Simulation summary

With r2SCAN meta-GGA, we obtain for HoBe13 (Fm-3c, No. 226) a bulk modulus B of 115 GPa.